Within r²SCAN, Zr$_{2}$Pd$_{3}$Al (P6$_{3}$/mmc, #194) is found to have a field gradient Vzz (Zr) of -4.42 ×10²¹ V/m², a field gradient's asymmetry (Zr) of 0.00, a quadrupole coupling size (Zr) of 18.8 MHz, a highest NQR line (Zr) of 5.65 MHz, a field gradient Vzz (Pd) of -4.21 ×10²¹ V/m² and a field gradient's asymmetry (Pd) of 0.67.
Within r²SCAN, IrPdSi$_{2}$ (Pmc2$_{1}$, #26) is found to have a field gradient Vzz (Pd) of 5.60 ×10²¹ V/m², a field gradient's asymmetry (Pd) of 0.30, a quadrupole coupling size (Pd) of 89.3 MHz and a highest NQR line (Pd) of 26.3 MHz.